Calculated properties

BI3 (space group P63/mmc) | r²SCAN+D4 | net moment per formula unit 0.00 μB
Ba5Al4SnO13 (space group P63/mmc) | DFT (r2SCAN) | total magnetic moment per formula unit 0.00 μB
MoReTe4 (space group P-6m2) | DFT (LDA) | net magnetic moment 0.21 μB/formula unit
monoclinic Fe2CoNiB4 (space group Pm, no. 6) | DFT (PBEsol) (remark: another spin order may be lower) | net magnetic moment 1.07 μB/formula unit